DFT-r2SCAN gives the 193Ir Mössbauer resonance in Ba4IrGa3 (space group Pmm2, orthorhombic) a chemical isomer shift of Ir relative to iridium metal of 1.34 mm/s.

DFT-r2SCAN gives ErV2 (space group P6/mmm, hexagonal) (remark: doubtful) an electronic DOS in a window of about ±0.2 eV centered on the Fermi energy of 1.049 states/eV per atom.

DFT-r2SCAN gives Y2Ni9Al (space group Cmmm, orthorhombic) a net spin moment of 0.15 Bohr magnetons per atom.

DFT-r2SCAN predicts that Zr3ZnC (space group Cmcm, orthorhombic) has a formation energy of -0.59 eV/atom.

DFT-r2SCAN gives TlPd2TiO5 (space group P-3m1, trigonal) a computed bandgap of 0.00 eV.

DFT-r2SCAN predicts that TiIrZnAl (space group F-43m, cubic) has a highest linear electro-optical (Pockels) coefficient of 0.73 pm/V, a max. electro-optic FOM (n³r) of 88.8 pm/V, a largest n³r divided by the dielectric constant along the field of 1.72 pm/V and a refractive index of 4.956.

r2SCAN+rVV10 gives Dy3BiO4Cl4 (space group P4mm) a density ρ of 7.34 g/cm³ and a ΔE vs. competing phases of 7 meV/atom.

DFT-r2SCAN predicts that BaCaSbH (space group P-6m2, hexagonal) has a volume per atom of 28.6 Å^3/atom.